{"compound": "hexagonal SrMg6Zn4", "space_group": "P-6m2, #187", "method": "PET-OMAD-S (machine-learned potential)", "volume of the conventional unit cell [Å³]": 229.9, "number of atoms in the cell": 11}
{"compound": "hexagonal VNiGe", "space_group": "P-6m2, #187", "method": "PBEsol", "volume of the conventional unit cell [Å³]": 37.69, "number of formula units Z": 1}
{"compound": "orthorhombic Au2AgSb", "space_group": "Amm2, #38", "method": "r2SCAN", "volume of the conventional unit cell (Z = 4) [Å³]": 316.1, "volume per atom [Å³]": 19.76}
{"compound": "monoclinic KInSn2S6", "space_group": "C2/m, #12", "method": "r2SCAN", "volume of the conventional unit cell [Å³]": 566.8, "number of formula units Z": 2}
{"compound": "tetragonal Y4Ni2AlGa", "space_group": "P4/mmm, #123", "method": "r2SCAN", "volume of the conventional unit cell [Å³]": 169.5, "number of atoms in the cell": 8}
{"compound": "monoclinic HfMoFe5Al3", "space_group": "C2/m, #12", "method": "r2SCAN", "volume of the conventional unit cell (Z = 4) [Å³]": 537.6}
{"compound": "WReS2Te2", "space_group": "Cm", "method": "HSE06+D3(BJ)", "volume of the conventional unit cell [Å³]": 476.4, "number of formula units Z": 4, "volume per atom [Å³]": 19.85}
{"compound": "monoclinic Ga2Al3P2As3", "space_group": "Cm, #8", "method": "PBE", "volume of the conventional unit cell [Å³]": 449.3, "number of atoms in the cell": 20}
{"compound": "tetragonal AgCuZnSiTe4", "space_group": "I-4, #82", "method": "HSE06", "volume of the conventional unit cell [Å³]": 455.2, "number of formula units Z": 2}
{"compound": "MgHg3Te4", "space_group": "P-43m", "method": "HSE06", "volume of the conventional unit cell [Å³]": 279.6, "number of formula units Z": 1}
{"compound": "tetragonal Ga7NP6", "space_group": "I-4m2, #119", "method": "r2SCAN", "volume of the conventional unit cell (Z = 2) [Å³]": 525.4}
{"compound": "orthorhombic Hf3Se4", "space_group": "Pnnm, #58", "method": "r²SCAN+rVV10", "volume of the conventional unit cell (14 atoms) [Å³]": 303.2, "volume per atom [Å³]": 21.66}
{"compound": "hexagonal TaCuSi", "space_group": "P63/mmc, #194", "method": "HSE06", "volume of the conventional unit cell (6 atoms) [Å³]": 84.72, "volume per atom [Å³]": 14.12}
{"compound": "rhombohedral Ba2OsRhO6", "space_group": "R-3, #148", "method": "PBEsol", "volume of the conventional unit cell (hexagonal axes, 30 atoms) [Å³]": 387.3}
{"compound": "monoclinic LiCaMgSiN3", "space_group": "C2/m, #12", "method": "HSE06", "volume of the conventional unit cell [Å³]": 323.9, "number of formula units Z": 4}
{"compound": "monoclinic CeCuF6", "space_group": "C2/m, #12", "method": "r²SCAN+rVV10", "volume of the conventional unit cell [Å³]": 273.6, "number of formula units Z": 2}